Ca2La2Ru (space group P4/mmm) | vdW-DF-C09 | volume of the conventional unit cell 169.4 Å³ | number of formula units Z 1
Pb5ZnSe2Te4 (space group P3m1) | PBEsol+U | cell volume 459.1 Å³ | number of atoms in the cell 12